{"compound": "Zn16Ti7GeO32", "space_group": "C2, No. 5", "method": "r2SCANh", "volume of the conventional unit cell (Z = 2) [Å³]": 1194}
{"compound": "La2Cu2Mg", "space_group": "Immm, No. 71", "method": "GGA-PBEsol", "cell volume (Z = 2) [Å³]": 229.5}
{"compound": "Bi2CrV2WO14", "space_group": "P-1, No. 2", "method": "r2SCAN+rVV10", "cell volume (Z = 2) [Å³]": 505.2}
{"compound": "BiTiTeO6", "space_group": "P-31c, No. 163", "method": "r2SCAN meta-GGA", "unit-cell volume (Z = 2) [Å³]": 240.5}